DFT results

crystal  symmetry  theory  remark  total spin moment [μB/formula unit]
Ca2ScReO6  Fm-3m  DFT (PBEsol)  doubtful; another spin order may be lower  0.56
Mn2Fe3Al4  I4/mmm, no. 139  r2SCAN meta-GGA  -  0.00
Nb2Re2Se5Te3  P3m1, no. 156  HSE06 hybrid DFT  another spin order may be lower  1.96
Ca2EuNbO6  R3, no. 146  r2SCAN meta-GGA  -  6.0
indium telluride chloride  Pmmn, no. 59  DFT (PBE)  -  0.00
Fe5CoPd3Pt  Pmm2, no. 25  DFT (PBEsol)  another spin order may be lower  17.13
KSiTe  Fm-3  r2SCAN+rVV10  -  0.00
MnVCo4Sn6  Immm  rMS-RPBEl  another spin order may be lower  7.65
LaPd2GaSi  P4/nmm, no. 129  r2SCAN meta-GGA  -  0.00
ThSbAs  P4/nmm  r2SCAN meta-GGA  -  0.00
MnCoPdFe  P4mm, no. 99  DFT (PBE)  another spin order may be lower  8.36
KLa2Ru2Cl2  Amm2  r2SCAN+rVV10  -  0.00
TiFe4Ni15  P4/mmm, no. 123  r2SCAN meta-GGA  the magnetic order is undecided  21.59
(AsI3)(PI3)  P3, no. 143  r2SCAN+rVV10  -  0.00
W7Te12S14  P3, no. 143  r2SCAN meta-GGA  -  0.00
KSb(AsO4)2  C2/m, no. 12  r2SCAN meta-GGA  -  0.00
Mo2InGaO8  C2, no. 5  r2SCAN meta-GGA  another spin order may be lower  2.00
β-gallium(II) sulfide  -  vdW-DF3-opt2  -  0.00
TbAg2Ga  Fm-3m, no. 225  DFT (PBE)  another spin order may be lower  6.10
Pb3Bi2Te6  C2/m, no. 12  r2SCAN+rVV10  -  0.00
BaCuGa  P-6m2, no. 187  r2SCAN meta-GGA  -  0.64
TlBa2CuO4  P4/mmm, no. 123  r2SCAN meta-GGA  -  0.00
ilmenite-type CuVO3  R-3, no. 148  r2SCAN+U  -  0.00
MnFe4Ga  P-1, no. 2  r2SCAN meta-GGA  -  13.9
LiCuCr2Se4  R3m, no. 160  r2SCAN+rVV10  -  6.0
MnCu4ZnAl2  P4/mmm, no. 123  MS0  another spin order may be lower  3.73
Ca4TiN4  P-1, no. 2  DFT (PBEsol)  -  0.00
MnFe2Ni  R-3m  LDA (VWN)  doubtful; another spin order may be lower  3.37
MgAu5  P-62m, no. 189  r2SCAN meta-GGA  -  0.00
K2HfI6  C2/m, no. 12  r2SCAN+rVV10  -  0.00
Au2ReCl6  Fm-3m, no. 225  r2SCAN meta-GGA  -  0.00
Bi12AlO20  I23, no. 197  r2SCAN meta-GGA  -  0.00